crystal  symmetry  method  result
Bi2VAsO8  I-4  PET-OMAD-S (machine-learned potential)  unit cell volume (Z = 2) 303.7 Å³
V<sub>4</sub>S<sub>9</sub>Br<sub>4</sub>  No. 129  r2SCAN+rVV10  unit cell volume (34 atoms) 837.1 Å³
MnPTe<sub>3</sub>  No. 5  rev-vdW-DF2  unit cell volume 523.6 Å³; number of formula units Z 4; volume per atom 26.18 Å³
K<sub>2</sub>CdSiO<sub>4</sub>  No. 4  DFT-r2SCAN  unit cell volume 249.6 Å³; number of formula units Z 2